Calculated properties

r2SCAN+U+rVV10 shifted to the HSE06 gap run on triclinic TiPbTlBr6 in P1 finished: refractive index at long wavelengths = 2.17, electronic permittivity = 4.69, refractive index at 589 nm = 2.27, birefringence at long wavelengths = 0.114, birefringence at 589 nm = 0.144, onset of direct absorption at 1 per μm = 2.60 eV
r2SCAN+rVV10 with HSE06 band edges run on 1L-PdS2/1L-HfS2 (remark: this method failed a lab check: barrier for holes) finished: hole barrier from the lower sheet into the upper = -0.636 eV
r2SCAN+rVV10 run on cubic ordered Mg0.75Cd0.25Se in P-43m finished: highest mode slope = 7.2 cm-1/GPa, highest mode Gruneisen parameter = 1.22, least Gruneisen parameter of modes from 50 cm-1 = -2.3, bulk modulus = 51 GPa
HSE06 with spin–orbit coupling run on Rb2SiAs2 in Ibam, holes finished: Seebeck coefficient at 300 K (doping 1e+18 per cm³) = 502 μV/K, Seebeck coefficient at 300 K (doping 1e+19 per cm³) = 307 μV/K, Seebeck coefficient at 300 K (doping 1e+20 per cm³) = 135 μV/K, Seebeck coefficient at 300 K (doping 1e+21 per cm³) = 50 μV/K